{"formula": "Li4CrTaO6", "sg": "C2", "xc": "r2SCAN+U", "net magnetic moment [μB per formula unit]": 0.00}
{"formula": "tetragonal CaPt4As2 (calcium platinum arsenide)", "sg": "P4_2/mnm, no. 136", "xc": "r2SCAN", "total spin moment per formula unit [μB]": 0.00}
{"formula": "TbPtAs", "sg": "F-43m", "xc": "r2SCAN", "remark": "another spin order may be lower", "total spin moment [μB/formula unit]": 6.00}
{"formula": "cubic Ni-Be compound NiBe", "sg": "Pm-3m, no. 221", "xc": "r2SCAN", "total spin moment [μB per formula unit]": 0.00}
{"formula": "hexagonal Gd2Ni12P7 (gadolinium nickel phosphide)", "sg": "P-6, no. 174", "xc": "r2SCAN", "M_tot per f.u. [Bohr magnetons]": 0.03}
{"formula": "RbSbV2O6", "sg": "I-42m", "xc": "r2SCAN", "remark": "another spin order may be lower", "M_tot per f.u. [Bohr magnetons]": 2.0}
{"formula": "tetragonal V-W-Fe compound V5WFe4", "sg": "P4/mmm, no. 123", "xc": "rVV10", "remark": "doubtful; another spin order may be lower", "magnetic moment [μB/formula unit]": 2.65}
{"formula": "cubic Ba2FeTeO6", "sg": "Fm-3m, no. 225", "xc": "revPBE", "remark": "another spin order may be lower", "total spin moment [μB/formula unit]": 4.17}
{"formula": "monoclinic Sr(BF4)(HF2)", "sg": "P2, no. 3", "xc": "r2SCAN", "net moment per formula unit [μB]": 0.00}
{"formula": "orthorhombic Y2RhPt4Si3 (yttrium rhodium platinum silicide)", "sg": "Ibam, no. 72", "xc": "r2SCAN", "magnetic moment per formula unit [μB]": 0.00}
{"formula": "Fr2Mn2BrCl5", "sg": "Amm2", "xc": "PBEsol", "remark": "not the ground state", "magnetic moment [μB per formula unit]": 10.0}
{"formula": "rhombohedral Tl5Si2 (thallium silicide)", "sg": "R-3m, no. 166", "xc": "r2SCAN", "net magnetic moment [μB per formula unit]": 0.00}
{"formula": "TlPuWO6", "sg": "Imma", "xc": "r2SCAN+U", "net moment per formula unit [μB]": 3.00}
{"formula": "NdCuSi", "sg": "P63/mmc", "xc": "v2-sregTM", "remark": "other calculations of this phase find no net moment", "net moment per formula unit [μB]": 3.10}
{"formula": "orthorhombic SnO2 (tin oxide)", "sg": "Pnma, no. 62", "xc": "r2SCAN+rVV10", "total magnetic moment per formula unit [μB]": 0.00}
{"formula": "rhombohedral MnNiF6 (manganese nickel fluoride)", "sg": "R-3, no. 148", "xc": "vdW-DF2", "M_tot per f.u. [Bohr magnetons]": 5.00}